Calculated properties

1. P63/mmc GaSe(0001) on P63/mmc MoSe2(0001): r²SCAN+rVV10 work of separation (WoS) 0.254 J m⁻², minimum atom–atom distance between film and substrate 3.65 Å, interface dipole Δ -0.0305 eV